According to r2SCAN+U+rVV10, CoTcI6 [R3] has a unit cell volume (hexagonal axes) of 828.2 Å³ and a number of atoms in the cell of 24. According to r2SCAN+D3(BJ)-ATM, tetragonal Y5BSe4 [I4/m] has a volume of the conventional unit cell (20 atoms) of 459.6 Å³ and a volume per atom of 22.98 Å³. At the r²SCAN level, tetragonal Al3CuRu2 [P4/mmm] shows a cell volume of 79.25 Å³, a number of atoms in the cell of 6 and a volume per atom of 13.21 Å³. According to EAM (force field), orthorhombic ordered W0.75Mo0.25 [Cmmm] has a unit cell volume of 126.7 Å³ and a number of atoms in the cell of 8. According to PBEsol, SiGe [Cm] has a unit cell volume (12 atoms) of 255.5 Å³. At the r2SCAN+D3(BJ) level, trigonal SnNbHfS6 [P312] shows a unit cell volume of 197.8 Å³ and a number of atoms in the cell of 9. At the LDA level, orthorhombic Al2V [Cmmm] shows a volume of the unit cell (12 atoms) of 167.7 Å³. According to r²SCAN, rhombohedral PtPdNb3Ta3 [R3] has a conventional cell volume (hexagonal axes, 24 atoms) of 414.6 Å³ and a volume per atom of 17.27 Å³.